DFT results

Formula	Space group	Method	Result
hexagonal perovskite Ba<sub>3</sub>TmRu<sub>2</sub>O<sub>9</sub>	-	r2SCAN	volume of the conventional unit cell 430.5 Å³; number of atoms in the cell 30; volume per atom 14.35 Å³
fluorite-type LaH<sub>2</sub>	Fm-3m	WC	volume of the conventional unit cell (12 atoms) 175.1 Å³
Hf2OsRh	Fm-3m	r2SCAN	volume of the conventional unit cell (Z = 4) 273.1 Å³; volume per atom 17.07 Å³
LaCo4B4	P42/n	PBE	volume of the conventional unit cell 192.2 Å³; number of formula units Z 2
Ir<sub>3</sub>RuSe<sub>8</sub>	R-3	PBEsol	volume of the conventional unit cell (hexagonal axes) 643.8 Å³; number of formula units Z 3
Pd<sub>4</sub>Bi<sub>4</sub>TeSe<sub>3</sub>	R3	PET-MAD-S 1.6 (machine-learned potential)	volume of the conventional unit cell (hexagonal axes) 851.5 Å³; number of formula units Z 3
Zr<sub>3</sub>Nb<sub>2</sub>Sn<sub>2</sub>Si	P6<sub>3</sub>/mmc	r2SCAN	volume of the conventional unit cell 970.6 Å³; number of formula units Z 6
KBiHf<sub>2</sub>O<sub>6</sub>	Amm2	MACE-MPA-0 (machine-learned potential)	volume of the conventional unit cell (20 atoms) 290.3 Å³; volume per atom 14.51 Å³
Zr3AlC2 MAX phase	P63/mmc	HISS	volume of the conventional unit cell (12 atoms) 189.2 Å³
Gd<sub>2</sub>RhGa<sub>4</sub>Ge<sub>2</sub>	I4/mmm	r2SCAN	volume of the conventional unit cell (18 atoms) 351.7 Å³
W3Si	P42/nbc	PBEsol	volume of the conventional unit cell 474.0 Å³; number of formula units Z 8
antifluorite Na<sub>2</sub>Se	Fm-3m	N12	volume of the conventional unit cell (Z = 4) 310.0 Å³
Ba2CuPdGe6	Amm2	PBEsol	volume of the conventional unit cell 415.9 Å³; number of atoms in the cell 20
YBi<sub>2</sub>SbTe<sub>6</sub>	P2<sub>1</sub>/c	r2SCAN+rVV10	volume of the conventional unit cell 1388 Å³; number of formula units Z 4
PtRuNi<sub>2</sub>Al<sub>4</sub>	Amm2	MACE-MPA-0 (machine-learned potential)	volume of the conventional unit cell (16 atoms) 209.5 Å³
SmRu<sub>2</sub>Ge<sub>2</sub>	I4/mmm	r2SCAN	volume of the conventional unit cell 179.8 Å³; number of formula units Z 2